Simulation summary

Formula, Space group, Case, Method, Remark, Result
rhombohedral TlErS₂, No. 166, -, r2SCAN+rVV10 shifted to the HSE06 gap, 4f levels left out, theoretical offset of the absorption onset above the band gap 1.35 eV; direct absorption edge (α = 10 μm⁻¹) 3.68 eV; optical absorption coefficient for vertical transitions at a wavelength of 589 nm 0.00 per μm; limiting efficiency of a 0.5-micrometre-thick solar cell based on the direct absorption spectrum 1.3 %
BaAu2Ga2, I4/mmm, "+2.25% uniaxial strain along [001], other dimensions held", HSE12, without LO-TO splitting, highest phonon wavenumber at q = 0 (without LO–TO splitting) 158 cm-1
rhombohedral Hf₃Al₂B₄, No. 155, -0.8% strain applied along the [11̄00] axis, DFT-LDA, -, theoretical E_g 0.00 eV
K5CrCl8, Cmmm, -, r2SCAN+U+rVV10, -, electron band mass 44.00 m₀
tetragonal Bi₂Ti₂O₇, No. 122, -, "HSE06, on the structure from r2SCAN+rVV10, of the electrons alone, at long wavelengths", -, optical birefringence from the HSE06 hybrid functional 0.041; HSE06 refractive index 2.488
tetragonal YPd₉Al₂, No. 123, -, r2SCAN meta-GGA, -, average Bader charge of Y 1.73 e; average Bader charge of Pd -0.57 e; average Bader charge of Al 1.70 e
orthorhombic CrSI, No. 59, -, HSE06 hybrid DFT, -, theoretical E_g 1.36 eV
hexagonal Ti₁₀Ge₃As₃, No. 189, -, r2SCAN meta-GGA, -, reflectance at 450 nm 45 %; reflectance at 550 nm 52 %; reflectance at 633 nm 50 %; reflectance at 650 nm 52 %
Cs3MgCd2Cl9, P-3m1, -, r2SCAN+SOC, -, spin splitting of the valence band 0.00 meV; spin-splitting parameter α of the valence band 0.00 eV Å; magnitude of the conduction-band spin splitting 0.00 meV; spin-splitting coefficient α for conduction electrons 0.00 eV Å
tetragonal Pt₅SnSi, No. 123, -, r2SCAN meta-GGA, -, bulk modulus B_0 224 GPa
orthorhombic Li₂Pd₃O₄, No. 71, -, r2SCAN meta-GGA, -, m_h* along a 0.27 m₀; hole effective mass along b 2.5 m₀; hole effective mass along c 9.4 m₀
orthorhombic HfRhIrPt, No. 47, -, r2SCAN meta-GGA, -, volume 15.4 Å³ per atom
TaNb4TiC3, Cm, -, r2SCAN meta-GGA, -, DOS within ~0.2 eV of E_F 0.308 states/eV per atom
LiCu2BP2O8(OH)2, C2/c, -, r2SCAN meta-GGA, -, bulk modulus B_0 67 GPa
monoclinic Sc₆GeC₂S₃, No. 12, -, r2SCAN meta-GGA, -, Re ε_r at 633 nm wavelength 8.5; imaginary permittivity ε″ at 633 nm 10
perovskite-type TmRh₃B, -, -, r2SCAN meta-GGA, -, G-modulus 97.9 GPa; Young's modulus of elasticity 253 GPa; Poisson's ratio 0.29; crystal density 11.4 g cm⁻³; bulk modulus (K) 202 GPa; elastic anisotropy (universal index) 0.38
tetragonal CrCo₂GaC, No. 123, "neutral C vacancy defect (VC), 30-atom simulation cell", DFT (PBEsol), -, average outward relaxation of the first-neighbor shell around the defect -0.077 Å; maximum displacement of a host atom from its unrelaxed position 0.150 Å
tetragonal Rb₄VS₄, No. 137, -, r2SCAN+rVV10, -, average volume of rubidium atoms by Bader partitioning 29.7 Å3; average volume of vanadium atoms by Bader partitioning 10.1 Å3; average volume of sulfur atoms by Bader partitioning 39.0 Å3
FeGa3, P42/mnm, -, r2SCAN meta-GGA, -, crystal density 7.08 g cm⁻³; energy above the convex hull of competing phases -18 meV per atom; crystal binding energy relative to isolated atoms 3.40 eV/atom
Ba2GeSe2S2, P21/m, -, r2SCAN+rVV10, -, K/μ 1.89; longitudinal sound velocity v_L 3.54 km/s; shear wave velocity 1.97 km/s; Debye-averaged speed of sound 2.19 km/s; θ_Debye 213 K; glass limit of κ_lat 0.44 W/mK
tetragonal Ta₂NbGe₂, No. 127, -, rev-vdW-DF2, -, DOS within ~0.2 eV of E_F 0.612 states/eV per atom
monoclinic ordered Mg₀.₄Zn₀.₂Cd₀.₄O, No. 8, -, HSE06@PBE, -, theoretical E_g 2.38 eV
tetragonal ordered Mg₀.₂₅Hg₀.₇₅Se, No. 121, -, r2SCAN+rVV10, -, in-plane electron effective mass m*_ab 0.048 m₀; electron effective mass along [001] 0.053 m₀
monoclinic Zn₃TeSe₂, No. 9, "interstitial Te (Teᵢ), at the chemical potential limit most favorable to the defect", r2SCAN+rVV10 with HSE06 band edges, -, formation energy E_f of the defect with charge +2 for a Fermi level at the top of the valence band 2.39 eV; formation energy E_f of the defect with charge +1 for a Fermi level at the top of the valence band 2.63 eV
orthorhombic Ti₈PbGe₃, No. 44, -, r2SCAN+SOC, doubtful: it includes the strain energy of another functional's geometry, ΔE_f -0.47 eV/atom
rhombohedral FeTi₃S₆, No. 148, -, r2SCAN meta-GGA, -, G-modulus 50.2 GPa; Young's modulus of elasticity 120 GPa; Poisson's ratio 0.20; crystal density 3.70 g cm⁻³; bulk modulus (K) 66.5 GPa; elastic anisotropy (universal index) 0.21
Cu(100)/SnS monolayer junction, -, -, r2SCAN+rVV10, -, unrelaxed work of separation W_sep 1.09 J m⁻²; vertical distance between the monolayer and the surface 2.41 Å; WF of the contact 4.61 eV; shift of the vacuum level caused by the 2D overlayer -0.667 eV
(001) orthorhombic MnAlF₅ surface, No. 63, "a half layer of AlF termination above 2 F, from the bulk band edges", r2SCAN+U, -, conduction band minimum below the vacuum level 4.11 eV
Fe(C4H4N8)(SCN)2·2H2O, P-1, -, r2SCAN+rVV10 and r2SCAN, -, band center of the strongest IR absorption 3226 cm-1; maximum IR mode intensity 4577 km/mol; combined IR intensity of all vibrational modes 15613 km/mol; maximum polar LO phonon wavenumber 3414 cm-1
Co2FeAl0.5Si0.5, Fm-3m, random alloy, r2SCAN meta-GGA, -, average sphere-integrated spin moment magnitude per Co atom 1.42 μ_B; average sphere-integrated spin moment magnitude per Fe atom 3.01 μ_B; average sphere-integrated spin moment magnitude per Al atom 0.07 μ_B
rhombohedral CdTe, No. 166, -, r2SCAN+rVV10, elastically unstable, elastic modulus c11 47.9 GPa; elastic modulus c12 20.2 GPa; elastic modulus c13 4.3 GPa; elastic modulus c33 20.9 GPa; elastic modulus c44 -3.3 GPa; elastic modulus c14 -0.5 GPa
P-3m1 Ag2F(01-11) on C2/m Zn2V2O7(110), -, -, r2SCAN+rVV10, -, shortest interatomic distance across the interface 2.02 Å; interface dipole (ID) -0.794 eV